First-principles data

Compound & Symmetry & Theory & Result \\
\hline
SrNiO2 & Cmcm & DFT-PBEsol & volume of the conventional unit cell 218.8 Å³; number of atoms in the cell 16 \\
InGa$_5$AsSb$_5$ & Pmm2, orthorhombic & PET-OMat-S (machine-learned potential) & volume of the conventional unit cell 359.5 Å³; number of formula units Z 1; volume per atom 29.96 Å³ \\
α-GeTe & R3m, rhombohedral & PET-OMat-S (machine-learned potential) & volume of the conventional unit cell (hexagonal axes) 170.0 Å³; number of formula units Z 3 \\
potassium sodium niobium oxide K$_4$NaNb$_3$O$_{10}$ & Cm, monoclinic & DFT-r2SCAN & volume of the conventional unit cell 609.1 Å³; number of atoms in the cell 36 \\
strontium tin sulfide Sr$_2$SnS$_4$ & Ama2, orthorhombic & r2SCAN+SOC & volume of the conventional unit cell 765.1 Å³; number of atoms in the cell 28 \\
GaAlAs2 & Pmm2 & r2SCAN-L & volume of the conventional unit cell (12 atoms) 275.0 Å³; volume per atom 22.92 Å³ \\
LaPdGa2Si & I4mm & DFT-r2SCAN & volume of the conventional unit cell 194.2 Å³; number of formula units Z 2; volume per atom 19.42 Å³ \\
Hg$_3$Pb$_2$S$_4$Se & Imm2, orthorhombic & PET-OMat-S (machine-learned potential) & volume of the conventional unit cell 624.2 Å³; number of formula units Z 2; volume per atom 31.21 Å³ \\
Ag$_2$MgSiTeS$_3$ & Cm, monoclinic & DFT-PBEsol & volume of the conventional unit cell (Z = 2) 368.0 Å³; volume per atom 23.00 Å³ \\
SrSnSe2 & Cm & DFT-r2SCAN & volume of the conventional unit cell (Z = 2) 240.8 Å³ \\
Sb$_3$GaS$_4$Te$_2$ & Cm, monoclinic & DFT-r2SCAN & volume of the conventional unit cell (Z = 2) 683.3 Å³; volume per atom 34.17 Å³ \\
NiCu$_2$PS$_4$ & I-4, tetragonal & DFT-r2SCAN & volume of the conventional unit cell 271.2 Å³; number of atoms in the cell 16 \\
cadmium telluride CdTe & P6$_3$/mmc, hexagonal & AM05 & volume of the conventional unit cell (4 atoms) 110.3 Å³ \\
CoBa$_2$Si$_2$O$_7$ & P-42$_1$m, tetragonal & DFT-HSE06 & volume of the conventional unit cell 367.4 Å³; number of atoms in the cell 24; volume per atom 15.31 Å³ \\
YCa$_3$NP$_2$ & Immm, orthorhombic & DFT-r2SCAN & volume of the conventional unit cell (14 atoms) 311.9 Å³; volume per atom 22.28 Å³ \\
AsHBr$_2$ & P2$_1$, monoclinic & r2SCAN+D4 & volume of the conventional unit cell 197.0 Å³; number of formula units Z 2 \\
intermetallic RuRh$_2$Ga$_3$ & P-3m1, trigonal & DFT-r2SCAN & volume of the conventional unit cell 161.5 Å³; number of atoms in the cell 12; volume per atom 13.46 Å³ \\
cesium silver gold sulfide Cs$_6$AgAuS$_2$ & P-6m2, hexagonal & DFT-HSE06 & volume of the conventional unit cell (10 atoms) 566.3 Å³; volume per atom 56.63 Å³ \\
rock-salt SrO & Fm-3m & rigid-ion Morse (force field) & volume of the conventional unit cell 136.2 Å³; number of atoms in the cell 8 \\
Na2MoO2Se2 & C2/c & DFT-r2SCAN & volume of the conventional unit cell (Z = 4) 641.6 Å³ \\
tantalum boride Ta$_3$B$_4$ & Immm, orthorhombic & vdW-DF-cx & volume of the conventional unit cell (14 atoms) 144.3 Å³; volume per atom 10.31 Å³ \\
intermetallic UPb & P4/mmm, tetragonal & DFT-PBEsol & volume of the conventional unit cell 50.32 Å³; number of atoms in the cell 2; volume per atom 25.16 Å³ \\
tantalum rhenium boride Ta$_2$ReB$_2$ & P4/mbm, tetragonal & DFT-r2SCAN & volume of the conventional unit cell (10 atoms) 119.0 Å³; volume per atom 11.90 Å³ \\
Zn$_2$Pb$_2$SeTe$_3$ & P-4m2, tetragonal & DFT-r2SCAN & volume of the conventional unit cell 277.5 Å³; number of formula units Z 1 \\
B4 MgO & - & revPBE & volume of the conventional unit cell 49.97 Å³; number of formula units Z 2 \\
Ru$_2$GeSi & Fm-3m, cubic & MS2 & volume of the conventional unit cell 207.4 Å³; number of formula units Z 4; volume per atom 12.96 Å³ \\
cesium uranium titanium telluride CsUTiTe$_5$ & Pmma, orthorhombic & DFT-r2SCAN & volume of the conventional unit cell (Z = 2) 561.3 Å³; volume per atom 35.08 Å³ \\
intermetallic Pd$_2$InHf & Cmmm, orthorhombic & DFT-PBEsol & volume of the conventional unit cell 141.9 Å³; number of formula units Z 2 \\
intermetallic V$_2$Ru & Cmcm, orthorhombic & MACE-MPA-0 (machine-learned potential) & volume of the conventional unit cell (12 atoms) 162.2 Å³ \\
C$_7$H$_7$NO$_6$Sr & P-1, triclinic & r2SCAN+rVV10 & volume of the conventional unit cell (44 atoms) 442.2 Å³; volume per atom 10.05 Å³ \\
Hf2CdN & Cmcm & DFT-PBEsol & volume of the conventional unit cell (16 atoms) 256.2 Å³; volume per atom 16.01 Å³ \\
magnesium zinc cadmium selenide Mg$_3$Zn$_2$Cd$_4$Se$_9$ & Cm, monoclinic & PET-MAD-S 1.6 (machine-learned potential) & volume of the conventional unit cell 954.6 Å³; number of formula units Z 2 \\